First-principles data

r2SCAN+rVV10 predicts that tetragonal Li2CN2 (101)/cubic GaAs (110) has an interfacial work of separation of 0.33 J m-2, a shortest nearest-neighbour distance across the interface of 2.03 Å and an interfacial dipole shift of -1.36 eV.
r2SCAN+rVV10 with HSE06 band edges gives C2/c BiO2(100) on Fm-3m Rb2Se(110) a barrier height for holes going from the film to the substrate of -1.86 eV and a barrier height for electrons going from the substrate to the film of -2.18 eV.